Simulation summary

With DFT (r2SCAN), we obtain for Heusler Ni$_{2}$VAl a real part ε$_{1}$ of the complex permittivity for 633 nm light of 19 and an ε″(633 nm) of 14.

With r2SCAN+rVV10, we obtain for diaboleite (Pb$_{2}$CuO$_{4}$H$_{4}$Cl$_{2}$) an E$_{hull}$ of 5 meV/atom, a cohesive energy of 3.78 eV atom⁻¹, a crystallographic density D$_{x}$ of 5.51 g/cm^3 and a formation energy with SOC of -1.135 eV atom⁻¹. In experiments on it, the density is 5.48 g/cm³ (diaboleite, single crystal, calculated from measured cell, X-ray cell).

With hybrid DFT (HSE06), we obtain for Ti$_{2}$Co$_{3}$NiAl$_{10}$ (Amm2) (+1.6% [010] uniaxial strain, lateral dimensions fixed) a D(E) averaged from about 0.4 eV below to about 0.4 eV above E$_{F}$ of 0.293 states/eV per atom, an energy relative to the unstrained structure of 3.142 meV/atom and a σ (uniaxial, tension positive) of 4.535 GPa.

Calculations on ordered Ba$_{0.5}$Sr$_{0.5}$Ge$_{2}$Sb$_{2}$ (P2/m) with hybrid DFT (HSE06) (remark: doubtful: it includes the strain energy of another functional's geometry) yield an enthalpy of formation of -0.31 eV atom⁻¹.